* hexagonal Zr3PtPdNiGa3 (P-62m): PBEsol unit-cell volume (Z = 2) 297.7 Å³
* rhombohedral Na6CuAgO4 (R-3): PBEsol+U unit cell volume (hexagonal axes, Z = 3) 546.2 Å³, volume per atom 15.17 Å³